Sr2RuGaN in P4/mmm by r2SCAN => mean Bader basin volume (Sr) 18.7 Å³, mean Bader basin volume (Ru) 26.4 Å³, mean Bader basin volume (Ga) 32.9 Å³, mean Bader basin volume (N) 13.1 Å³
tetragonal Pd$_7$Ge$_2$Te in I4/mmm, No. 139 by r2SCAN => mean Bader basin volume (Pd) 17.1 Å³, mean Bader basin volume (Ge) 12.7 Å³, mean Bader basin volume (Te) 20.4 Å³
rhombohedral Cr$_2$Ta$_2$O$_{11}$ in R$\bar{3}$m, No. 166 by r2SCAN+rVV10 => mean Bader basin volume (Cr) 7.1 Å³, mean Bader basin volume (Ta) 9.1 Å³, mean Bader basin volume (O) 15.9 Å³
monoclinic Mn$_5$O$_8$ in C2/m, No. 12 by r2SCAN+U => mean Bader basin volume (Mn) 8.3 Å³, mean Bader basin volume (O) 14.0 Å³
orthorhombic Mn$_2$Pd$_3$Au$_3$ in Immm, No. 71 by r2SCAN => mean Bader basin volume (Mn) 10.8 Å³, mean Bader basin volume (Pd) 16.7 Å³, mean Bader basin volume (Au) 18.7 Å³
orthorhombic La$_7$Pt$_2$S$_2$ in Imm2, No. 44 by r2SCAN => mean Bader basin volume (La) 27.0 Å³, mean Bader basin volume (Pt) 33.9 Å³, mean Bader basin volume (S) 28.4 Å³
tetragonal Sr$_2$CuO$_2$(CO$_3$) in I4/m, No. 87 by r2SCAN => mean Bader basin volume (Sr) 16.4 Å³, mean Bader basin volume (Cu) 10.1 Å³, mean Bader basin volume (C) 2.9 Å³, mean Bader basin volume (O) 13.7 Å³
Ba3Ac2UAs6 in C2/m by r2SCAN+rVV10 => mean Bader basin volume (Ba) 29.2 Å³, mean Bader basin volume (Ac) 27.1 Å³, mean Bader basin volume (U) 21.1 Å³, mean Bader basin volume (As) 38.2 Å³
monoclinic Ca$_3$Ni$_2$Si$_4$O$_{14}$ in C2/c, No. 15 by r2SCAN+U => mean Bader basin volume (Ca) 12.2 Å³, mean Bader basin volume (Ni) 7.6 Å³, mean Bader basin volume (Si) 2.8 Å³, mean Bader basin volume (O) 14.3 Å³
orthorhombic CsH$_2$PO$_2$ in Pnma, No. 62 by r2SCAN => mean Bader basin volume (Cs) 37.6 Å³, mean Bader basin volume (H) 12.5 Å³, mean Bader basin volume (P) 5.1 Å³, mean Bader basin volume (O) 21.1 Å³
C5H6N4O in P21/c by r2SCAN+rVV10 => mean Bader basin volume (C) 8.4 Å³, mean Bader basin volume (H) 4.2 Å³, mean Bader basin volume (O) 14.3 Å³, mean Bader basin volume (N) 14.7 Å³
rhombohedral Mg$_2$CoCr$_3$S$_8$ in R$\bar{3}$m, No. 166 by r2SCAN => mean Bader basin volume (Mg) 6.4 Å³, mean Bader basin volume (Co) 9.6 Å³, mean Bader basin volume (Cr) 9.8 Å³, mean Bader basin volume (S) 25.6 Å³
rhombohedral Rb$_2$NpI$_6$ in R$\bar{3}$, No. 148 by r2SCAN+rVV10 => mean Bader basin volume (Rb) 32.0 Å³, mean Bader basin volume (Np) 20.9 Å³, mean Bader basin volume (I) 52.4 Å³
triclinic Sr$_2$B$_2$S$_5$ in P1, No. 1 by r2SCAN+rVV10 => mean Bader basin volume (Sr) 19.9 Å³, mean Bader basin volume (B) 4.7 Å³, mean Bader basin volume (S) 34.0 Å³
rhombohedral SrPdO$_3$ in R$\bar{3}$c, No. 167 by r2SCAN => mean Bader basin volume (Sr) 15.2 Å³, mean Bader basin volume (Pd) 11.0 Å³, mean Bader basin volume (O) 11.8 Å³
tetragonal VNiIrGa in I$\bar{4}$m2, No. 119 by r2SCAN => mean Bader basin volume (V) 9.3 Å³, mean Bader basin volume (Ni) 11.7 Å³, mean Bader basin volume (Ir) 19.3 Å³, mean Bader basin volume (Ga) 11.4 Å³
trigonal AgFe$_2$I$_6$Cl$_2$ in P$\bar{3}$, No. 147 by r2SCAN+U+rVV10 => mean Bader basin volume (Ag) 19.4 Å³, mean Bader basin volume (Fe) 13.5 Å³, mean Bader basin volume (I) 44.3 Å³, mean Bader basin volume (Cl) 35.4 Å³
monoclinic BaSbF$_7$ in P2$_1$/c, No. 14 by r2SCAN => mean Bader basin volume (Ba) 24.9 Å³, mean Bader basin volume (Sb) 8.2 Å³, mean Bader basin volume (F) 15.1 Å³
orthorhombic Nb$_{15}$W in Cmmm, No. 65 by r2SCAN => mean Bader basin volume (Nb) 17.6 Å³, mean Bader basin volume (W) 21.5 Å³
monoclinic Y$_3$ZnSn$_3$ in C2/m, No. 12 by r2SCAN => mean Bader basin volume (Y) 18.1 Å³, mean Bader basin volume (Zn) 20.3 Å³, mean Bader basin volume (Sn) 34.4 Å³
cubic perovskite SrSnO$_3$ by r2SCAN => mean Bader basin volume (Sr) 16.8 Å³, mean Bader basin volume (Sn) 9.1 Å³, mean Bader basin volume (O) 13.7 Å³
monoclinic K$_2$Li$_2$ZrS$_4$ in C2/m, No. 12 by r2SCAN => mean Bader basin volume (K) 21.1 Å³, mean Bader basin volume (Li) 3.3 Å³, mean Bader basin volume (Zr) 12.8 Å³, mean Bader basin volume (S) 33.2 Å³
Am(NO3)(SO4)·3H2O in P21/m by r2SCAN+rVV10 => mean Bader basin volume (N) 5.6 Å³, mean Bader basin volume (H) 1.8 Å³, mean Bader basin volume (Am) 16.6 Å³, mean Bader basin volume (S) 3.5 Å³, mean Bader basin volume (O) 15.1 Å³
SmCrO4 in I4122 by r2SCAN+U => mean Bader basin volume (Sm) 14.7 Å³, mean Bader basin volume (Cr) 7.7 Å³, mean Bader basin volume (O) 15.2 Å³